Computed values

Cs2AsNO6 [Pmm2]; r²SCAN; cell volume V: 191.2 Å³; number of formula units Z: 1
C8H18N2Te4 [C2/m]; HSE06+D3; cell volume V: 892.7 Å³; number of formula units Z: 2
Ir2HfSi [Pnma]; r²SCAN; cell volume V (16 atoms): 245.1 Å³
CrVO3 [R3c]; GGA-PBEsol (remark: doubtful: two programs disagree under PBEsol); cell volume V (hexagonal axes): 291.6 Å³; number of atoms in the cell: 30